{"compound": "Ni6SiTe2", "space_group": "I4mm, #107", "method": "r²SCAN+rVV10, with faces that a learned potential relaxed and DFT didn't", "formation energy of a 5 nm particle, from slabs that a learned potential relaxed and DFT didn't [eV per atom]": -0.143}
{"compound": "GaNiSc", "space_group": "Pnma, #62", "method": "r²SCAN, with faces that a learned potential relaxed and DFT didn't", "formation energy of a 5 nm particle, from slabs that a learned potential relaxed and DFT didn't [eV per atom]": -0.466}